With PBE, we obtain for CoCu [R-3m] a volume of the conventional unit cell (hexagonal axes, 6 atoms) of 68.63 Å³.
With r2SCAN, we obtain for BaVO2(AsO4) [P21/c] a unit cell volume (Z = 4) of 523.1 Å³ and a volume per atom of 14.53 Å³.
Calculations on D019 MoIr3 with SevenNet-0 (machine-learned potential) yield a unit-cell volume (Z = 2) of 118.1 Å³.
Calculations on ilmenite FeTiO3 [R-3] with r2SCAN+D3 yield a unit-cell volume (hexagonal axes, 30 atoms) of 305.4 Å³ and a volume per atom of 10.18 Å³.
With HSE06, we obtain for Ba4Hg3Ga [Pmm2] a unit-cell volume (8 atoms) of 305.2 Å³.
With r2SCAN+U, we obtain for Ag2HfVO5 [P-1] a volume of the conventional unit cell (72 atoms) of 1183 Å³.
With r2SCAN, we obtain for YbFe2Ge2 [I4/mmm] a cell volume V of 167.6 Å³, a number of atoms in the cell of 10 and a volume per atom of 16.76 Å³.
Calculations on NaO [C2/m] with PBEsol yield a conventional cell volume of 109.7 Å³ and a number of atoms in the cell of 8.
With MACE-MPA-0 (machine-learned potential), we obtain for Al4InGaP4As2 [Cm] a volume of the conventional unit cell of 539.0 Å³, a number of formula units Z of 2 and a volume per atom of 22.46 Å³.
With PET-OMat-S (machine-learned potential), we obtain for Zr4TiC4N [Imm2] a volume of the unit cell of 247.2 Å³ and a number of atoms in the cell of 20.
Calculations on Hf2Ti3In3 [Immm] with r2SCAN yield a conventional cell volume of 320.5 Å³ and a number of formula units Z of 2.
Calculations on Fe4Sb4SeS3 [P1] with MACE-MPA-0 (machine-learned potential) yield a unit-cell volume (12 atoms) of 203.6 Å³.